tetragonal La2NTe in No. 129 was studied in DFT-PBEsol, where its conventional cell volume equals 204.6 Å³, its number of atoms in the cell equals 8 and its volume per atom equals 25.57 Å³.

Within hybrid DFT (HSE06), SbRhF6 in R-3 (remark: doubtful: it relaxed to a cell whose proportions differ from the given one's by over 8%) is found to have a volume of the unit cell (hexagonal axes) of 394.7 Å³ and a number of atoms in the cell of 24.